Computed values

compound & symmetry & theory & cell volume per atom [Å³/atom] \\
\hline
tetragonal Sr$_{2}$CuO$_{5}$C & I$\bar{4}$2m, #121 & r²SCAN+U & 12.8 \\